Simulation summary

| compound | symmetry | theory | extinction ratio of the wire-grid polarizer at 193 nm [dB] | TM transmittance of the wire grid at 193 nm [%] |
|---|---|---|---|---|
| Sr2Zn2Al | Immm | Meep, on r2SCAN | 4.3 | 19 |